DFT results

1. TlCuZn2Te4 (I-42m): r²SCAN+rVV10 unit cell volume (Z = 2) 470.7 Å³
2. WGa12 (Im-3): AM05 volume of the conventional unit cell (26 atoms) 427.2 Å³
3. OsBe5 (F-43m): r2SCAN unit cell volume 210.7 Å³, number of atoms in the cell 24
4. Al2TeS (R3m): PBEsol unit cell volume (hexagonal axes) 249.0 Å³, number of formula units Z 3
5. Al4SbAs3 (P-43m): r²SCAN+D3(BJ) unit cell volume 192.8 Å³, number of atoms in the cell 8
6. B2 ScAg (Pm-3m): PBEsol unit cell volume (Z = 1) 38.64 Å³, volume per atom 19.32 Å³
7. CeB2C (R-3m): r²SCAN+rVV10 cell volume V (hexagonal axes, 36 atoms) 425.5 Å³
8. V2Zn (Fmmm): r2SCAN unit cell volume 160.7 Å³, number of formula units Z 4
9. NaAlSe2 (P-3m1): PBEsol unit cell volume (4 atoms) 83.28 Å³
10. BiTaBr6 (P-6m2): optB86b-vdW cell volume V 358.2 Å³, number of atoms in the cell 8, volume per atom 44.77 Å³
11. Ni2GaAl3O8 (C2221): r2SCAN cell volume V 528.1 Å³, number of formula units Z 4
12. ZrTiNi (P4/nmm): HSE06 volume of the conventional unit cell (6 atoms) 98.31 Å³, volume per atom 16.39 Å³